Computed values

| compound | space group | case | functional | remark | result |
|---|---|---|---|---|---|
| BiPtSe | P213 | neutral Se vacancy, Se-rich | r²SCAN | - | formation energy 1.5 eV |
| orthorhombic potassium triiodomercurate | Pna21 | - | r2SCAN+rVV10 | - | nearest-neighbour Hg–I distance 2.73 Å; nearest-neighbour K–I distance 3.51 Å |
| cubic Laves phase GdAl2 | - | - | MACE-MPA-0 (machine-learned potential) | - | average volume per atom 21 Å^3/atom |
| α-MnTe | P63/mmc | - | PBEsol+U | - | frequency of the most intense IR-active phonon 137 1/cm; maximum IR mode intensity 385 km/mol; total intensity of the IR-active modes 572 km/mol; highest polar longitudinal optical phonon frequency 187 1/cm |
| orthorhombic Re5Fe3 | Cmmm | - | r²SCAN | - | lowest zone-centre optic mode frequency (negative when imaginary) 83.45 1/cm |
| chlorothiazide (C7H6ClN3O4S2) | P1 | - | HSE06+D3(BJ) | - | theoretical min. direct gap 4.560 eV |
| rhombohedral Cs3Sc3NpS8 | R-3m | - | r2SCAN+rVV10 | - | CBM effective mass 3.60 m0 |
| rhombohedral Sn4Bi3 | R-3m | - | r2SCAN+rVV10 | - | ρλ product along the least favorable axis 16.8 ×10⁻¹⁶ Ω m² |
| orthorhombic VFeCoNi | Pmmm | - | r²SCAN | - | Ni quadrupolar coupling constant CQ (absolute value) 7.37 MHz; frequency of the uppermost Ni NQR line 3.70 MHz |
| cubic MgAg2Ga | Fm-3m | (100) surface, top layer 2 Ag, then MgGa and, on the other side, top layer MgGa, then 2 Ag | r²SCAN | - | mean surface energy γ 1.04 J/m^2; average isotropic surface stress (positive = tensile) 1.6 N/m |
| cubic Ba2OsH6 | Fm-3m | - | WC | - | lowest zone-centre optic mode frequency (negative when imaginary) 100.7 1/cm |
| tetragonal Cu4Au | I4/m | - | r²SCAN | - | modulus of rigidity (G) 43.6 GPa; Young modulus 120 GPa; Poisson's ratio 0.38; volumetric mass density 11.8 g/cm^3; B 161 GPa; Ranganathan–Ostoja-Starzewski anisotropy index 1.7 |
| trigonal Sr2In6Cd | P-3m1 | - | AM05 | - | mean density of states in a window of roughly ±0.2 eV centred on EF 0.441 states/eV per atom |
| Eu2TiO5 | Pnma | - | r²SCAN | - | EFG tensor eigenvalue Vzz for Ti -4.52 ×10²¹ V/m²; EFG asymmetry parameter η at the Ti site 0.19; Ti quadrupolar coupling constant CQ (absolute value) 27.0 MHz; frequency of the uppermost Ti NQR line 5.76 MHz |
| ZnTiN2 | P-4m2 | reaction: uptake_O2 | the RPA on a reaction (on r2SCAN's orbitals, with some energies from r2SCAN) | with the correction of another form of a product | exothermicity of O2 uptake (RPA) 6.44 eV per molecule |
| triclinic RbTlS4 | P1 | - | r2SCAN+rVV10 | - | donor level depth EC − ED (hydrogenic model) 145.2 meV; orbit radius of a donor electron in the hydrogenic model 5.4 Å; effective static dielectric constant seen by a point charge 10.0 |